Computed values

| compound | space group | case | functional | average volume per atom [A^3/atom] |
|---|---|---|---|---|
| AuCuGa2O4 | No. 187 | at 4 GPa | r2SCAN+D4 | 11 |